{"compound": "Pt8PdCo2", "space_group": "C2/m, No. 12", "method": "DFT-r2SCAN", "sizes of spin moments (with spin-orbit coupling, Co) [μB]": 2.27, "sizes of spin moments (with spin-orbit coupling, Pd) [μB]": 0.15, "sizes of spin moments (with spin-orbit coupling, Pt) [μB]": 0.24, "net spin moment (with spin-orbit coupling) [μB per formula unit]": 6.36}
{"compound": "GaCrTaC", "space_group": "P-3m1, No. 164", "method": "DFT-r2SCAN", "sizes of spin moments (with spin-orbit coupling, Cr) [μB]": 2.10}
{"compound": "CoNbHf2", "space_group": "P4/mmm, No. 123", "method": "DFT-r2SCAN", "sizes of spin moments (with spin-orbit coupling, Co) [μB]": 1.37, "net spin moment (with spin-orbit coupling) [μB per formula unit]": 0.84}
{"compound": "MnPtAl", "space_group": "P63/mmc", "method": "DFT-r2SCAN", "sizes of spin moments (with spin-orbit coupling, Mn) [μB]": 3.95, "net spin moment (with spin-orbit coupling) [μB per formula unit]": 3.97}
{"compound": "Al3Pu2Ge", "space_group": "R-3m, No. 166", "method": "DFT-r2SCAN", "sizes of spin moments (with spin-orbit coupling, Pu) [μB]": 4.93}
{"compound": "UKCl5", "space_group": "C2/c, No. 15", "method": "r2SCAN+U", "sizes of spin moments (with spin-orbit coupling, U) [μB]": 1.73}
{"compound": "OsCr5", "space_group": "P4/mmm, No. 123", "method": "DFT-r2SCAN", "sizes of spin moments (with spin-orbit coupling, Os) [μB]": 0.37, "net spin moment (with spin-orbit coupling) [μB per formula unit]": 1.73}
{"compound": "BaCm2Si2S8", "space_group": "Cc, No. 9", "method": "DFT-r2SCAN", "sizes of spin moments (with spin-orbit coupling, Cm) [μB]": 6.56, "net spin moment (with spin-orbit coupling) [μB per formula unit]": 13.67}
{"compound": "VNi4Pt", "space_group": "F-43m", "method": "DFT-r2SCAN", "sizes of spin moments (with spin-orbit coupling, V) [μB]": 0.46, "sizes of spin moments (with spin-orbit coupling, Ni) [μB]": 0.40, "net spin moment (with spin-orbit coupling) [μB per formula unit]": 1.04}
{"compound": "BiSnTi6", "space_group": "Pm-3, No. 200", "method": "DFT-r2SCAN", "sizes of spin moments (with spin-orbit coupling, Ti) [μB]": 0.71, "net spin moment (with spin-orbit coupling) [μB per formula unit]": 6.10}
{"compound": "VHgCl3", "space_group": "P-1, No. 2", "method": "r2SCAN+U+rVV10", "sizes of spin moments (with spin-orbit coupling, V) [μB]": 1.93, "net spin moment (with spin-orbit coupling) [μB per formula unit]": 2.20}
{"compound": "PaPdCsSe3", "space_group": "P21/m, No. 11", "method": "r2SCAN+rVV10", "sizes of spin moments (with spin-orbit coupling, Pa) [μB]": 0.11, "net spin moment (with spin-orbit coupling) [μB per formula unit]": 0.10}
{"compound": "Ra2CmOsO6", "space_group": "Fm-3m, No. 225", "method": "DFT-r2SCAN", "sizes of spin moments (with spin-orbit coupling, Cm) [μB]": 6.06, "sizes of spin moments (with spin-orbit coupling, Os) [μB]": 1.29, "net spin moment (with spin-orbit coupling) [μB per formula unit]": 3.93}
{"compound": "PuAgCs2Cl6", "space_group": "Fm-3m, No. 225", "method": "r2SCAN+U", "sizes of spin moments (with spin-orbit coupling, Pu) [μB]": 4.54, "net spin moment (with spin-orbit coupling) [μB per formula unit]": 4.85}
{"compound": "Ir2CoMo", "space_group": "Cmcm, No. 63", "method": "DFT-r2SCAN", "sizes of spin moments (with spin-orbit coupling, Co) [μB]": 1.59}
{"compound": "GaFe2AgTe4", "space_group": "I-42m, No. 121", "method": "r2SCAN+rVV10", "sizes of spin moments (with spin-orbit coupling, Fe) [μB]": 3.26}
{"compound": "Ir2Ti3Ge3", "space_group": "P-62m, No. 189", "method": "DFT-r2SCAN", "sizes of spin moments (with spin-orbit coupling, Ti) [μB]": 0.30, "net spin moment (with spin-orbit coupling) [μB per formula unit]": 0.39}
{"compound": "NpCoKS3", "space_group": "P21/m, No. 11", "method": "DFT-r2SCAN", "sizes of spin moments (with spin-orbit coupling, Co) [μB]": 2.06, "sizes of spin moments (with spin-orbit coupling, Np) [μB]": 3.00}
{"compound": "RuMnHf2", "space_group": "Fm-3m, No. 225", "method": "DFT-r2SCAN", "sizes of spin moments (with spin-orbit coupling, Ru) [μB]": 0.14, "net spin moment (with spin-orbit coupling) [μB per formula unit]": 1.19}
{"compound": "PuBa2Rb3O6", "space_group": "C2/m, No. 12", "method": "r2SCAN+U", "sizes of spin moments (with spin-orbit coupling, Pu) [μB]": 2.65, "net spin moment (with spin-orbit coupling) [μB per formula unit]": 2.84}
{"compound": "AmRbS2", "space_group": "R-3m, No. 166", "method": "r2SCAN+rVV10", "sizes of spin moments (with spin-orbit coupling, Am) [μB]": 5.67, "net spin moment (with spin-orbit coupling) [μB per formula unit]": 5.84}
{"compound": "AuPdGdSi2", "space_group": "I-4m2, No. 119", "method": "DFT-r2SCAN", "sizes of spin moments (with spin-orbit coupling, Gd) [μB]": 7.08}
{"compound": "W3RhTl2O12", "space_group": "C2/m, No. 12", "method": "DFT-r2SCAN", "sizes of spin moments (with spin-orbit coupling, Rh) [μB]": 0.48, "net spin moment (with spin-orbit coupling) [μB per formula unit]": 0.98}